First-principles data

compound & symmetry & method & result \\
\hline
HfTi3Se8 & P1 & MS0 & cell volume V 259.9 Å³; number of atoms in the cell 12 \\
CsCoTlF$_6$ & Imma & PBE+U & cell volume V 680.0 Å³; number of formula units Z 4; volume per atom 18.89 Å³ \\